Calculations on orthorhombic Y$_4$AsP$_2$Te in Cmmm with GGA-PBEsol yield a unit cell volume of 382.9 Å³ and a number of formula units Z of 2.
With r²SCAN, we obtain for triclinic K$_{11}$Pt$_4$(HSO$_3$)$_4$(SO$_3$)$_4$Br$_2$Cl$_7$ in P1 a unit cell volume (60 atoms) of 1152 Å³.
With GGA-PBE, we obtain for tetragonal Li$_3$YScSi$_3$ in P4/nmm a unit cell volume (16 atoms) of 285.0 Å³.
With r2SCAN+rVV10, we obtain for tetragonal KNaZnSiSe$_4$ in P4/nbm a unit cell volume of 377.9 Å³ and a number of atoms in the cell of 16.
With GGA-PBEsol, we obtain for Ga2SbP in Pmc21 a unit cell volume of 191.7 Å³ and a number of atoms in the cell of 8.
Calculations on tetragonal BiNiON in P4/nmm with r²SCAN yield a unit cell volume (Z = 2) of 108.2 Å³ and a volume per atom of 13.52 Å³.
With r²SCAN, we obtain for orthorhombic Ag$_5$Zn$_6$Al in Immm a unit cell volume of 370.8 Å³, a number of formula units Z of 2 and a volume per atom of 15.45 Å³.
Calculations on rhombohedral ordered SnSe$_{0.5}$Te$_{0.5}$ in R-3m with LDA yield a unit cell volume (hexagonal axes) of 336.0 Å³ and a number of atoms in the cell of 12.
With r²SCAN, we obtain for rhombohedral PbMo$_2$S$_4$ in R-3m a unit cell volume (hexagonal axes) of 448.1 Å³ and a number of atoms in the cell of 21.
Calculations on tetragonal VIr$_2$Rh in P4/mmm with optB88-vdW yield a unit cell volume of 55.99 Å³ and a number of formula units Z of 1.
Calculations on PtPdSi4 in P4/mmm with MACE-MPA-0 (machine-learned potential) yield a unit cell volume of 98.88 Å³ and a number of atoms in the cell of 6.
With r²SCAN, we obtain for tetragonal tantalum disilicide (TaSi$_2$) in P4/nmm a unit cell volume (6 atoms) of 92.11 Å³ and a volume per atom of 15.35 Å³.
Calculations on SrBa3Au4 in P3m1 with r²SCAN yield a unit cell volume (8 atoms) of 322.2 Å³ and a volume per atom of 40.27 Å³.
Calculations on orthorhombic BaSrAl$_4$ in Imm2 with r²SCAN yield a unit cell volume of 315.3 Å³, a number of formula units Z of 2 and a volume per atom of 26.27 Å³.
Calculations on CuTh2N3 in R-3m with r²SCAN yield a unit cell volume (hexagonal axes) of 317.3 Å³ and a number of atoms in the cell of 18.
Calculations on seifertite (SiO2) in Pbcn with LDA+U yield a unit cell volume (12 atoms) of 90.53 Å³.
With HISS, we obtain for orthorhombic YAgTe$_2$ in P2$_1$2$_1$2$_1$ a unit cell volume of 482.8 Å³, a number of atoms in the cell of 16 and a volume per atom of 30.17 Å³.
Calculations on tetragonal La$_2$MnSb$_4$ in P-4m2 with r²SCAN yield a unit cell volume of 207.3 Å³ and a number of atoms in the cell of 7.
With GGA-PBE, we obtain for B1 cadmium monosulfide a unit cell volume of 165.9 Å³ and a number of atoms in the cell of 8.
With LAK, we obtain for A-type yttrium sesquioxide a unit cell volume of 69.62 Å³, a number of formula units Z of 1 and a volume per atom of 13.92 Å³.
Calculations on rhombohedral Ba$_2$LaTaO$_6$ in R-3 with SevenNet-0+D3(BJ) (machine-learned potential) yield a unit cell volume (hexagonal axes, Z = 3) of 488.6 Å³ and a volume per atom of 16.29 Å³.
Calculations on rhombohedral BaPdZnGa in R3m with GGA-PBEsol yield a unit cell volume (hexagonal axes) of 286.2 Å³, a number of atoms in the cell of 12 and a volume per atom of 23.85 Å³.
With GGA-PBEsol, we obtain for BaMgIn2 in Fm-3m a unit cell volume (Z = 4) of 458.5 Å³ and a volume per atom of 28.66 Å³.
Calculations on TaV3C4 in Pm-3m with BEEF-vdW yield a unit cell volume of 77.51 Å³ and a number of atoms in the cell of 8.
With r2SCAN+rVV10, we obtain for Hf2TeO6 in P21/c a unit cell volume of 916.6 Å³, a number of atoms in the cell of 72 and a volume per atom of 12.73 Å³.
Calculations on tetragonal Y$_3$MgRh$_2$ in P4/mmm with r²SCAN yield a unit cell volume of 135.7 Å³ and a number of formula units Z of 1.
With r²SCAN, we obtain for karelianite (divanadium trioxide) a unit cell volume (hexagonal axes) of 301.7 Å³ and a number of formula units Z of 6.
With GGA-PBEsol, we obtain for cubic LuScPt$_2$ in Fm-3m a unit cell volume (Z = 4) of 293.6 Å³.
Calculations on WNiB in Pnma with r²SCAN yield a unit cell volume (Z = 4) of 122.6 Å³.
Calculations on orthorhombic FeThS$_3$ in Cmcm with r2SCAN+rVV10 yield a unit cell volume (Z = 4) of 393.4 Å³ and a volume per atom of 19.67 Å³.
With rev-vdW-DF2, we obtain for tetragonal WPd in P4/nmm a unit cell volume (Z = 2) of 61.57 Å³.
With MACE-MPA-0+D3(BJ) (machine-learned potential), we obtain for cubic RhBiS in P2$_1$3 a unit cell volume of 232.6 Å³, a number of atoms in the cell of 12 and a volume per atom of 19.38 Å³.